{"compound": "AuZrN2", "space_group": "P63/mmc", "system": "element: Zr", "method": "r2SCAN", "mean Zr 3d5/2 core-level shift due to screening [eV]": 0.96}